First-principles data

monoclinic CsK2TlI4 (P2/m, #10)
functional: r2SCAN+rVV10 shifted to the HSE06 gap
refractive index at long wavelengths: 1.86
electronic permittivity: 3.46
refractive index at 589 nm: 1.92
birefringence at long wavelengths: 0.020
birefringence at 589 nm: 0.025
Abbe number: 19

monoclinic C8H13ClN4O3 (C2, #5)
functional: r2SCAN+rVV10
mean electron mass: 21.00 m_e

tetragonal Ru2Ni2GeSi (P4mm, #99), on the lattice of Pt2Ni2GeSi
functional: HSE06
net moment: 0.61 μB/atom

orthorhombic V12MnSi3 (Pmmm, #47)
functional: r²SCAN
mean Bader charge (V): 0.47 e
mean Bader charge (Mn): -1.14 e
mean Bader charge (Si): -1.48 e

triclinic Ho2CuGe4O12 (P-1, #2)
functional: r2SCAN+U
nearest neighbours (Ge–O): 1.73 Å
nearest neighbours (Cu–O): 1.96 Å
nearest neighbours (Ho–O): 2.23 Å

tetragonal Zr2IrNi3Si4 (P-4m2, #115), +1% biaxial strain in the (001) plane
functional: TPSS
density of states within about 0.2 eV of the Fermi level: 0.391 states/eV per atom

triclinic CsMgFe2I8 (P1, #1)
functional: r2SCAN+U+rVV10
largest spin moment within a sphere: 3.81 μB

triclinic V3As2Se3 (P1, #1)
functional: r2SCAN+rVV10
largest atomic moment: 2.22 μB
magnetisation: 0.00 T

trigonal MgPaSbO6 (P-31c, #163)
functional: r²SCAN
distance to the next valence band: 0.22 eV

monoclinic Sr3PdZn (P2_1/m, #11)
functional: r²SCAN
reflectance (450 nm): 47 %
reflectance (550 nm): 55 %
reflectance (633 nm): 56 %
reflectance (650 nm): 55 %

orthorhombic W2Ru5Al (Amm2, #38)
functional: PET-OMAD-S (machine-learned potential)
lowest optical phonon at the zone centre (negative if imaginary): 76.63 cm⁻¹

a-Sn18.2Si9.2W4.5O68.2
functional: r2SCAN+rVV10
remark: a learned potential made the glass
density: 5.11 g/cm³

Al0.3125Ga0.6875As0.875P0.125/Al0.625Ga0.375As heterostructure (substrate: GaAs(110))
functional: HSE06 + SOC
electron barrier from the first layer into the second: 0.022 eV
hole barrier from the first layer into the second: 0.133 eV
theoretical first layer's gap: 1.797 eV
theoretical second layer's gap: 1.952 eV

orthorhombic SrGa2Te2Se2 (Cccm, #66)
functional: HSEsol
theoretical least direct gap: 1.85 eV
density: 5.16 g/cm³
energy above competing phases: 19 meV/atom

orthorhombic La6ZnGa5 (Immm, #71)
functional: r²SCAN
nearest neighbours (La–Ga): 3.22 Å
nearest neighbours (La–Zn): 3.27 Å

Y3Cu7Al2 (R-3m)
functional: r²SCAN
mean Bader charge (Y): 1.57 e
mean Bader charge (Cu): -0.97 e
mean Bader charge (Al): 1.05 e

Sc6PN2S3 (C2/m)
functional: r²SCAN
states at the Fermi level per eV per atom of its element (Sc 3d): 0.49
states at the Fermi level per eV per atom of its element (P 3p): 0.069
states at the Fermi level per eV per atom of its element (N 2p): 0.035
states at the Fermi level per eV per atom of its element (S 3p): 0.055

tetragonal MnCoAl2 (P4/mmm, #123), (103) surface plane
functional: r²SCAN
work function: 4.39 eV

monoclinic Ca2RuO4 (dicalcium ruthenate) (P2_1/c, #14)
functional: r²SCAN
remark: may be too low, without LO-TO splitting
highest phonon frequency: 682 cm-1

tetragonal Nb5Ge2As (I4/mcm, #140)
functional: r²SCAN
states at the Fermi level per eV per atom of its element (Nb 4d): 0.73
states at the Fermi level per eV per atom of its element (Ge 4s): 0.006
states at the Fermi level per eV per atom of its element (Ge 4p): 0.11
states at the Fermi level per eV per atom of its element (As 4s): 0.012
states at the Fermi level per eV per atom of its element (As 4p): 0.073

trigonal Hg6S2SeTe3 (P3m1, #156)
functional: PET-OMat-S (machine-learned potential)
shear modulus (Hill average): 13.19 GPa
Young's modulus (Hill average): 35.46 GPa
elastic constant C11: 60.11 GPa
elastic constant C12: 27.54 GPa
elastic constant C13: 24.74 GPa
elastic constant C33: 67.26 GPa

triclinic Cr(SO4)2 (P1, #1)
functional: r2SCAN+U
Curie temperature: 152 K
mean field temperature: 245 K
Curie Weiss temperature: 218 K
magnon bandwidth: 136 meV
spin wave stiffness: 224 meV Å²
exchange stiffness: 1.3 pJ/m

rhombohedral Li7NbO6 (R3, #146)
functional: r²SCAN
mean static permittivity: 13.1
mean polar phonon: 84 meV
mean phonon: 52 meV

tetragonal Fe5Rh2Pt (I4/mmm, #139)
functional: r²SCAN
shear modulus: 76.2 GPa
Young's modulus: 203 GPa
Poisson ratio: 0.33
density: 10.7 g/cm³
hydrostatic bulk modulus: 202 GPa
universal anisotropy index: 1.1